PtP2O6(101) surface (space group Pmna), terminated by a half layer of O over O and P, from the bulk band edges by HSE06 => E_vac − E_VBM 8.92 eV
CsGeP (space group P63mc) by r²SCAN+rVV10 => nearest-neighbour Ge–P distance 2.47 angstrom, nearest-neighbour Cs–P distance 3.45 angstrom
HgTlBr3 (space group P21/m) by r²SCAN+rVV10 => E_hull 24 meV atom⁻¹, cohesive energy per atom 2.21 eV per atom, density 6.51 g/cc, formation energy E_f calculated with spin–orbit coupling (SOC) -0.663 eV per atom
ordered MoS0.5Se1.5 (space group Pmc21) by HISS => calculated VBM–CBM gap 1.52 eV
GaSc3O (space group Cmcm) by r²SCAN => unscreened free-carrier plasma energy ħω_p 3.26 eV, minimum unscreened ħω_p over polarizations 1.85 eV, lowest bulk plasmon energy 14.30 eV, absorptance averaged over the solar spectrum in the opaque limit 51 %, luminous transmittance of a 10 nm thick film 34 %, width of the energy range where the principal components of Re ε differ in sign 0.00 eV
P-6m2 WN(10-10) on Pnma Sb2Se3(100) by r²SCAN+rVV10 => d_min (film–substrate) 3.19 angstrom, interface dipole Δ 0.332 eV
non-crystalline Ge–As–Sb–Se (31 at.% Ge, 11 at.% As, 16 at.% Sb and 42 at.% Se) by r²SCAN+rVV10 (remark: a learned potential made the glass; its conductivities tend to be high) => 300 K min. thermal conductivity (Cahill-Pohl) 0.33 W/mK, κ_min (Cahill-Pohl, high-T limit) 0.34 W/mK, longitudinal acoustic velocity 2.65 km/s, transverse speed of sound 1.49 km/s
Pt2MnMg (space group Cmmm) by r²SCAN => size of the spin moment per manganese atom with spin-orbit interaction included 4.05 μB
Te2SO7 (space group Pmn21), valence-band holes by r²SCAN + spin-orbit coupling => highest power factor normalised by the relaxation time at 300 K 9.8 ×10¹⁰ W/(m K² s), highest power factor normalised by the relaxation time at 600 K 19 ×10¹⁰ W/(m K² s), highest power factor normalised by the relaxation time at 900 K 24 ×10¹⁰ W/(m K² s)
CoHoCsSe3 (space group Cmcm), absolute temperature 600 K by r²SCAN+rVV10 => κL along a in a single 100 nm grain 1.2 W/mK, lattice contribution to the thermal conductivity along b within one grain of size 100 nm 0.31 W/mK, c-axis lattice thermal conductivity of a single 100 nm grain 0.62 W/mK
Cd2AgCu3Ge2S4Se4 (space group C2) by HSE06 => density 5.152 g/cc, mean nearest-neighbor separation 2.352 angstrom, unit cell dimension a 8.099 angstrom, unit cell dimension b 11.06 angstrom, c 8.010 angstrom, cell angle beta (conventional cell) 90.27 deg
RuCaO4 (space group I41/a), +1% biaxial strain parallel to (001) by r²SCAN => highest spin magnetic moment among all atomic sites 0.905 μB, energy difference ΔE with respect to the unstrained lattice 1.380 meV atom⁻¹, mean in-plane normal stress in the tension-positive convention 1.685 GPa
SnSrSiS4(001) surface (space group P21/m), terminated by Sn over S, from the bulk band edges by HSE06 => surface electron affinity (EA) 3.61 eV
TiMo3 (space group Fm-3m) by PBEsol => elastic tensor component C44 63.22 GPa, Hill-averaged Poisson ratio 0.347, longitudinal sound velocity vl (polycrystalline) 6.150 km/s, polycrystalline shear wave velocity 2.978 km/s, θD^el 402.1 K
Sr2PCl (space group R-3m) by PBEsol => mh* (harmonic average over directions) 0.701 m₀, Hill shear modulus 20.89 GPa, Young's modulus (Voigt–Reuss–Hill average) 51.98 GPa, elastic tensor component C11 70.54 GPa, elastic tensor component C12 21.46 GPa
ZnCuPdZr (space group F-43m) by r²SCAN => interband imaginary permittivity ε″ at 0.5 eV 96, interband imaginary permittivity ε″ at 0.75 eV 46, interband imaginary permittivity ε″ at 1 eV 25, interband imaginary permittivity ε″ at 1.25 eV 16, interband imaginary permittivity ε″ at 1.5 eV 12, interband imaginary permittivity ε″ at 2 eV 7.9